crystal & space group & functional & volume [Å³ per atom] \\
\hline
Tb12Re5C15 & P-62m & r²SCAN & 16.0 \\
BaAgO2 & P4/mmm & HSEsol & 16.1 \\